Formula  Space group  Case  Functional  Remark  Result
Ca2HfO4  Pbam  N on O's site, site 4g at 0.23 0.04 0  r2SCAN with HSE06 band edges  -  number of unpaired spins in charge state +3 0.00; number of unpaired spins in charge state +2 1; number of unpaired spins in charge state +1 2; number of unpaired spins in charge state 0 1; number of unpaired spins in charge state -1 0.00
B5 Bi3 O12  No. 62  native B interstitial  r2SCAN+rVV10 with HSE06 band edges  -  number of unpaired spins in charge state +3 0.00; number of unpaired spins in charge state +2 1
HgCd2S3  Cmc21  N on S's site, site 8b at 0.17 0.34 0.12  r2SCAN+rVV10 with HSE06 band edges  -  number of unpaired spins in charge state +2 1; number of unpaired spins in charge state +1 0.00; number of unpaired spins in charge state -1 0.00
B1 Co1 Mg1 O4  No. 62  antisite Mg on the Co sublattice  r2SCAN with HSE06 band edges  further charges may be stable  number of unpaired spins in charge state 0 1; number of unpaired spins in charge state -1 0.00
C6H3N2SBr  No. 2  Br vacancy  r2SCAN+rVV10 with HSE06 band edges  further charges may be stable  number of unpaired spins in charge state 0 1
scheelite-type potassium pertechnetate  -  W substituting for Tc  r2SCAN with HSE06 band edges  further charges may be stable  number of unpaired spins in charge state +1 0.00; number of unpaired spins in charge state 0 1; number of unpaired spins in charge state -1 0.00
columbite magnesium niobate  -  W substituting for Nb  r2SCAN with HSE06 band edges  further charges may be stable  number of unpaired spins in charge state +1 0.00; number of unpaired spins in charge state 0 1; number of unpaired spins in charge state -3 0.00
CaY2S4  Pnma  Ca on Y's site, site 4c at 0.39 0.25 0.92  r2SCAN with HSE06 band edges  further charges may be stable  number of unpaired spins in charge state 0 1; number of unpaired spins in charge state -1 0.00
Cu1 O1 Sb1 Se2 Sr1  No. 11  vanadium substituting for Cu  r2SCAN with HSE06 band edges  further charges may be stable  number of unpaired spins in charge state +4 0.00; number of unpaired spins in charge state +3 1; number of unpaired spins in charge state +2 2; number of unpaired spins in charge state +1 3; number of unpaired spins in charge state -1 3; number of unpaired spins in charge state -2 4
MgTa2O6  Pbcn  interstitial Ta  r2SCAN with HSE06 band edges  further charges may be stable  number of unpaired spins in charge state +5 0.00; number of unpaired spins in charge state +3 0.00; number of unpaired spins in charge state +2 1; number of unpaired spins in charge state +1 0.00; number of unpaired spins in charge state 0 1; number of unpaired spins in charge state -1 0.00
ScAl3N4  Cm  Al on N's site, site 2a at 0.3 0 0.29  r2SCAN with HSE06 band edges  -  number of unpaired spins in charge state +4 0.00; number of unpaired spins in charge state 0 2; number of unpaired spins in charge state -1 1; number of unpaired spins in charge state -2 0.00
monoclinic aluminium niobate  -  vanadium substituting for Nb  r2SCAN with HSE06 band edges  Its formation energy is below zero at every Fermi level, so either the crystal takes up this defect in bulk, or a competing phase that would limit it isn't listed  number of unpaired spins in charge state +1 1; number of unpaired spins in charge state 0 0.00; number of unpaired spins in charge state -1 1
Ba4SrO5  I4/m  N on O's site, site 2b at 0 0 0.5  r2SCAN with HSE06 band edges  -  number of unpaired spins in charge state +3 2; number of unpaired spins in charge state +1 0.00; number of unpaired spins in charge state 0 1; number of unpaired spins in charge state -1 0.00
barium hafnium oxide (Ba3Hf2O7)  No. 139  O vacancy, Wyckoff 2b, (x, y, z) = (0, 0, 0.5)  r2SCAN with HSE06 band edges  further charges may be stable  number of unpaired spins in charge state +2 0.00; number of unpaired spins in charge state +1 1; number of unpaired spins in charge state 0 0.00
calcium gold oxide (CaAu2O4)  No. 88  Y substituting for Ca  r2SCAN with HSE06 band edges  further charges may be stable  number of unpaired spins in charge state +1 0.00; number of unpaired spins in charge state 0 1
zinc molybdenum oxide (ZnMo2O7)  No. 4  H at an interstitial site  r2SCAN with HSE06 band edges  -  number of unpaired spins in charge state +1 0.00; number of unpaired spins in charge state 0 1
Ca3Al2O6  I4/mmm  F on O's site, site 8g at 0 0.5 0.08  r2SCAN with HSE06 band edges  -  number of unpaired spins in charge state +1 0.00; number of unpaired spins in charge state 0 1; number of unpaired spins in charge state -1 0.00
LiAsF6  R-3  Ge on As's site  r2SCAN with HSE06 band edges  further charges may be stable  number of unpaired spins in charge state 0 1; number of unpaired spins in charge state -1 0.00
half-Heusler TaCoSn  No. 216  Co vacancy  r2SCAN with HSE06 band edges  -  number of unpaired spins in charge state +3 2; number of unpaired spins in charge state +2 1; number of unpaired spins in charge state +1 0.00
SrCuSeF  P4/nmm  Se vacancy  r2SCAN with HSE06 band edges  further charges may be stable  number of unpaired spins in charge state +2 0.00; number of unpaired spins in charge state 0 0.00; number of unpaired spins in charge state -1 1
pentacene (C22H14)  No. 4  Al substituting for C, 2a (0.45, 0.62, 0.85)  r2SCAN+rVV10 with HSE06 band edges  -  number of unpaired spins in charge state +1 0.00; number of unpaired spins in charge state 0 1; number of unpaired spins in charge state -1 0.00
Ca4GeN4  P21/c  Ca vacancy, site 4e at 0.35 0.66 0.23  r2SCAN with HSE06 band edges  -  number of unpaired spins in charge state +1 1; number of unpaired spins in charge state -1 1; number of unpaired spins in charge state -2 0.00
P2 S8 Zn3  No. 118  N substituting for S, Wyck. 8i, x/a = 0.02, y/b = 0.75, z/c = 0.86  r2SCAN with HSE06 band edges  further charges may be stable  number of unpaired spins in charge state 0 1; number of unpaired spins in charge state -1 0.00
chromium(VI) oxide (CrO3)  No. 40  Li at an interstitial site  r2SCAN+rVV10 with HSE06 band edges  further charges may be stable  number of unpaired spins in charge state +1 0.00; number of unpaired spins in charge state 0 1
PtS2  R-3m  Cr on Pt's site  r2SCAN+rVV10 with HSE06 band edges  further charges may be stable  number of unpaired spins in charge state +1 1; number of unpaired spins in charge state -1 3
double perovskite La2MgGeO6  -  Ca substituting for La  r2SCAN with HSE06 band edges  -  number of unpaired spins in charge state +1 0.00; number of unpaired spins in charge state 0 1; number of unpaired spins in charge state -1 0.00
potassium sodium tin phosphide (K3Na2SnP3)  No. 64  O substituting for P, 16g (0.16, 0.22, 0.6)  r2SCAN+rVV10 with HSE06 band edges  further charges may be stable  number of unpaired spins in charge state +1 0.00; number of unpaired spins in charge state 0 1
CsSCN  Pnma  interstitial H  r2SCAN+rVV10 with HSE06 band edges  -  number of unpaired spins in charge state +1 0.00; number of unpaired spins in charge state 0 1; number of unpaired spins in charge state -1 0.00
AgGaTe2  I-42d  Ga on Te's site  r2SCAN+rVV10 with HSE06 band edges  further charges may be stable  number of unpaired spins in charge state 0 1; number of unpaired spins in charge state -1 0.00
sulvanite-type copper niobium sulfide  -  native Nb interstitial  r2SCAN with HSE06 band edges  -  number of unpaired spins in charge state +3 0.00; number of unpaired spins in charge state +2 1; number of unpaired spins in charge state +1 2; number of unpaired spins in charge state 0 1; number of unpaired spins in charge state -1 2
barium tantalum oxide (Ba4Ta2O9)  No. 176  Ti substituting for Ta  r2SCAN with HSE06 band edges  -  number of unpaired spins in charge state +1 0.00; number of unpaired spins in charge state 0 1; number of unpaired spins in charge state -1 0.00
calcium yttrium zirconium oxide (CaY2ZrO6)  No. 146  Zr vacancy  r2SCAN with HSE06 band edges  -  number of unpaired spins in charge state +4 0.00; number of unpaired spins in charge state +3 1; number of unpaired spins in charge state +2 0.00; number of unpaired spins in charge state 0 0.00; number of unpaired spins in charge state -1 1; number of unpaired spins in charge state -2 0.00